DFT results

A nickel-on-scandium substitution in AgScSe2 (P-3m1) was studied in r2SCAN with HSE06 band edges, where its N_unpaired (q = -1) equals 2 and its N_unpaired (q = -3) equals 0.00.